{"compound": "Mn3Sb2O4Br4", "space_group": "Cmce, #64", "method": "r²SCAN+U+rVV10", "electric field gradient V_zz at Sb [×10²¹ V/m²]": -40.8, "Sb quadrupolar asymmetry parameter η_Q": 0.58, "Sb quadrupolar coupling magnitude [MHz]": 536, "position of the highest-frequency peak in the antimony NQR spectrum [MHz]": 152}
{"compound": "h-BN", "space_group": "P63/mmc", "system": "Mg on B's site next to a vacancy of N", "method": "HSE06 hybrid DFT", "remark": "shallow levels aren't counted", "max. stable charge state [e]": 1, "lower limit of the stable charge-state range [e]": -2}
{"compound": "AlB2-type CrB2", "space_group": "P6/mmm", "system": "+0.75% biaxial strain in the (11-20) plane", "method": "MACE-MPA-0 (machine-learned potential)", "lowest ω_opt(Γ) (< 0 if imaginary) [cm⁻¹]": 358.3}
{"compound": "MgPd8Au2", "space_group": "C2/m, #12", "method": "r2SCAN meta-GGA", "N_4d(E_F) of Pd in states/(eV·Pd atom)": 1.15, "N_5d(E_F) of Au in states/(eV·Au atom)": 0.27}
{"compound": "ilmenite-type zinc metatitanate", "system": "Fe_Zn", "method": "r²SCAN with HSE06 band edges", "remark": "further charges may be stable", "luminescence band width at 300 K for capture of a hole by the defect with charge 0 [eV]": 0.55}
{"compound": "Ba6Pt2Ag", "space_group": "R3, #146", "method": "r2SCAN meta-GGA", "second-order elastic constant C15 [GPa]": -1.5}
{"compound": "KCrP2S7", "space_group": "C2, #5", "method": "r2SCAN meta-GGA", "remark": "without LO-TO splitting", "highest phonon wavenumber at q = 0 (without LO–TO splitting) [cm⁻¹]": 597}
{"compound": "N2H9InP2O8", "space_group": "Fdd2, #43", "method": "r2SCAN meta-GGA", "remark": "signs depend on the cell's orientation", "second-order NLO tensor element d33 [pm/V]": -1.03, "second-order NLO tensor element d31 [pm/V]": 0.55, "second-order NLO tensor element d32 [pm/V]": -0.23}